Computed values

TiTa2Mo5 (space group I4/mmm) by DFT (PBEsol) → average volume per atom 15.8 Å³ per atom
ordered CuIn0.5Al0.5S2 (space group I-42m), T = 300 K by DFT (r2SCAN) → Λ_median of heat-carrying phonons 210 nm, median phonon group velocity (heat-carrying modes) 2.7 km s⁻¹, median phonon lifetime (heat-carrying modes) 50 ps